First-principles data

Crystal; Space group; Functional; Result
Nb6PtAg; #200; PBEsol; "cell volume 136.9 Å³; number of atoms in the cell 8"
RbRuO3; Fd-3m; r2SCAN; "volume of the conventional unit cell 1139 Å³; number of formula units Z 16"